- Mg3MoN4 (space group Pmn21, No. 31): DFT (r2SCAN) mean static permittivity 9.5, mean polar phonon 85 meV, mean phonon 53 meV
- Ni3SnN (space group Pm-3m, No. 221), (111) biaxial strain, ε = -3%: optB88-vdW volume 11.9 Å³/atom
- potassium hexafluoroaurate (space group R-3, No. 148): BEEF-vdW lowest optical phonon at the zone centre (negative if imaginary) 68.20 cm⁻¹
- Ca4MgF10 (space group I4/m), holes: HSE06 + spin-orbit coupling Seebeck coefficient at 300 K (doping 1e+18 per cm³) 741 μV/K, Seebeck coefficient at 300 K (doping 1e+19 per cm³) 543 μV/K, Seebeck coefficient at 300 K (doping 1e+20 per cm³) 346 μV/K, Seebeck coefficient at 300 K (doping 1e+21 per cm³) 161 μV/K
- Sr3CaRhO6 (space group R-3c, No. 167): DFT (r2SCAN) mean phonon frequency 288 cm-1, Debye temperature of the mean phonon frequency 552 K, widest phonon gap 21 cm-1, zero point energy 53.5 meV/atom, isochoric specific heat at 298 K 0.456 J/(g K)
- Ca2(PO4)Br (space group Pbcm, No. 57): DFT (r2SCAN) electron mass (along b) 0.45 m_e, electron mass (along a) 0.51 m_e, electron mass (along c) 0.59 m_e
- BaMgZn2Al (space group I4mm): DFT (r2SCAN) mean Bader basin volume (Ba) 28.7 Å³, mean Bader basin volume (Mg) 11.4 Å³, mean Bader basin volume (Zn) 29.0 Å³, mean Bader basin volume (Al) 25.1 Å³
- Cd2ZnS3(010) surface (space group Imm2, No. 44), CdS termination above ZnS, from the bulk band edges: DFT (r2SCAN) surface ionization energy 6.20 eV
- non-crystalline Ge–Si–Te–S (30 at.% Ge, 11 at.% Si, 51 at.% Te and 8 at.% S): r²SCAN+rVV10 (remark: a learned potential made the glass) density 4.822 g/cm³, Young's modulus 23.379 GPa, mean coordination 2.837, mean bond length 2.591 Å, formation energy -0.026 eV/atom
- Cd3ZnSe4 (space group P-43m), Li on Zn's site, in the growth that favours it most: r²SCAN+rVV10 with HSE06 band edges formation energy with Fermi level at valence band top (charge +1) 1.35 eV, formation energy with Fermi level at valence band top (charge 0) 1.03 eV, formation energy with Fermi level at valence band top (charge -1) 1.14 eV
- Ca3Pd3Ga8 (space group Immm, No. 71): DFT (r2SCAN) absorption of a small sphere in water (400 to 700 nm) 14 μm²/μm³, absorption of a small sphere in water (700 to 1350 nm) 4.9 μm²/μm³
- non-crystalline Ge–Si–Te–Se (6 at.% Ge, 15 at.% Si, 25 at.% Te and 54 at.% Se): r²SCAN+rVV10 (remark: a learned potential made the glass) mean Born charge (Ge) 2.37 e, mean Born charge (Se) -1.14 e, mean Born charge (Si) 2.39 e, mean Born charge (Te) 0.46 e
- Ag2TeO5 (space group Cc, No. 9): DFT (r2SCAN) electron mass (at 10° from the normal to the bc plane) 1.5 m_e, electron mass (along b) 3.3 m_e, electron mass (at 10° from c) 16 m_e
- Ca6Bi2AsP (space group P21/c, No. 14), substitutional O on the Bi site: r²SCAN+rVV10 with HSE06 band edges emission width at 300 K (hole capture at charge 0) 0.41 eV
- CaMg6Zr (space group P-6m2, No. 187): DFT (r2SCAN) resistivity times mean free path along worst axis 21.9 ×10⁻¹⁶ Ω m²
- TlCuPSe3 (space group P21/c, No. 14): r²SCAN+rVV10 computed widest gap near the Fermi level 1.833 eV, computed gap between filled and empty levels 1.833 eV